Computed values

Q: What does r2SCAN+U give for CaMn<sub>3</sub>O(PO<sub>4</sub>)<sub>3</sub> (P2<sub>1</sub>/m) (at 300 kelvin)?
A: The median v<sub>g</sub> of heat-carrying phonons along the direction of lowest κ is 2.1 km s⁻¹ and the median phonon scattering time for heat-carrying modes in the direction of poorest heat conduction is 4.1 ps.

Task: estimate the DFT-r2SCAN result for Li<sub>2</sub>CdSiO<sub>4</sub> (Pnma) (at 300 kelvin).
Answer: median v<sub>g</sub> of heat-carrying phonons along the direction of lowest κ 1.9 km s⁻¹ and median phonon scattering time for heat-carrying modes in the direction of poorest heat conduction 35 ps

Task: estimate the r2SCAN+rVV10 result for InGeTe3 (P-31m) (at 600 K).
Answer: median v<sub>g</sub> of heat-carrying phonons along the direction of lowest κ 1.1 km s⁻¹ and median phonon scattering time for heat-carrying modes in the direction of poorest heat conduction 24 ps

Q: What does r2SCAN+U give for NiPdGaF<sub>6</sub> (C2/c) (at 600 kelvin)?
A: The median group velocity v<sub>g</sub> of the heat carriers in the direction of maximum thermal conductivity is 1.5 km s⁻¹ and the κ-weighted median phonon lifetime for transport along the most conductive direction is 3.5 ps.

Q: What does r2SCAN+rVV10 give for Ba<sub>2</sub>InAlSe<sub>5</sub> (Cmc2<sub>1</sub>) (at 300 kelvin)?
A: The median group velocity v<sub>g</sub> of the heat carriers in the direction of maximum thermal conductivity is 1.3 km s⁻¹ and the κ-weighted median phonon lifetime for transport along the most conductive direction is 2.9 ps.

Q: What does r2SCAN+rVV10 give for TlHgO (C2/m) (at 300 kelvin)?
A: The median v<sub>g</sub> of heat-carrying phonons along the direction of lowest κ is 0.72 km s⁻¹ and the median phonon scattering time for heat-carrying modes in the direction of poorest heat conduction is 16 ps.